{"formula": "diamond-cubic Ge", "sg": "Fd-3m", "case": "interstitial H next to interstitial O", "xc": "DFT (r2SCAN)", "remark": "at or just beyond a band edge in HSE06", "transition level above valence band (+1/-1) [eV]": 0.56}
{"formula": "trigonal barium cadmium tantalate", "sg": "P-3m1, #164", "case": "H interstitial defect", "xc": "r2SCAN with HSE06 band edges", "transition level above valence band (+1/-1) [eV]": 3.97, "transition level below conduction band (+1/-1) [eV]": 1.13}
{"formula": "cubic ordered In0.25Al0.75Sb", "sg": "P-43m, #215", "case": "Sb-on-In antisite", "xc": "r2SCAN+rVV10 with HSE06 band edges", "remark": "further charges may be stable", "transition level above valence band (+2/+1) [eV]": 0.46, "transition level below conduction band (+2/+1) [eV]": 1.04, "transition level above valence band (+1/0) [eV]": 0.86, "transition level below conduction band (+1/0) [eV]": 0.65}
{"formula": "m-hafnium oxide", "case": "Si-F pair (Si_Hf–F_i)", "xc": "DFT (r2SCAN)", "remark": "the host may rearrange around Si_Hf–F_i(0); Si_Hf–F_i can rearrange into a lower defect", "transition level above valence band (0/-1) [eV]": 0.81}
{"formula": "cubic carbon", "sg": "Fd-3m, #227", "case": "Al-Mg pair (Al_C–Mg_C)", "xc": "DFT (r2SCAN)", "transition level above valence band (+1/0) [eV]": 0.33, "transition level above valence band (0/-1) [eV]": 1.15}
{"formula": "orthorhombic scandium tantalate", "sg": "Pnc2, #30", "case": "Ta self-interstitial", "xc": "r2SCAN with HSE06 band edges", "transition level above valence band (+2/+1) [eV]": 4.17, "transition level below conduction band (+2/+1) [eV]": 1.07, "transition level above valence band (+1/0) [eV]": 4.33, "transition level below conduction band (+1/0) [eV]": 0.92, "transition level above valence band (0/-1) [eV]": 4.60, "transition level below conduction band (0/-1) [eV]": 0.64}
{"formula": "cubic magnesium oxide", "sg": "Fm-3m, #225", "case": "H-H pair (H_i–H_i)", "xc": "hybrid DFT (HSE06)", "transition level above valence band (+2/0) [eV]": 3.48, "transition level below conduction band (+2/0) [eV]": 3.06, "transition level above valence band (0/-2) [eV]": 6.06, "transition level below conduction band (0/-2) [eV]": 0.48}
{"formula": "hexagonal SrSnSi3O9", "sg": "P-6c2, #188", "case": "F-on-O substitution, 12l site at (0.09, 0.4, 0.11)", "xc": "r2SCAN with HSE06 band edges", "transition level above valence band (+1/-1) [eV]": 4.50, "transition level below conduction band (+1/-1) [eV]": 1.23}
{"formula": "cubic Y3Au3Sb4", "sg": "I-43d, #220", "case": "vacant Y site", "xc": "r2SCAN with HSE06 band edges", "remark": "further charges may be stable", "transition level above valence band (0/-1) [eV]": 0.14, "transition level below conduction band (0/-1) [eV]": 0.83, "transition level above valence band (-1/-3) [eV]": 0.53, "transition level below conduction band (-1/-3) [eV]": 0.44}
{"formula": "4H-SiC", "sg": "P63mc", "case": "P on C's site next to interstitial O", "xc": "DFT (r2SCAN)", "remark": "P_C–O_i(+1) is lower with its parts further apart", "transition level above valence band (+1/-1) [eV]": 1.48}
{"formula": "rhombohedral Ba2Zr7O16", "sg": "R-3, #148", "case": "Zr-on-Ba antisite", "xc": "DD-RSH-CAM", "remark": "further charges may be stable", "transition level above valence band (+2/+1) [eV]": 5.34, "transition level below conduction band (+2/+1) [eV]": 1.15}
{"formula": "cubic gallium phosphide", "case": "vacant P site", "xc": "DD-RSH-CAM", "remark": "further charges may be stable", "transition level above valence band (-2/-3) [eV]": 2.23, "transition level below conduction band (-2/-3) [eV]": 0.09}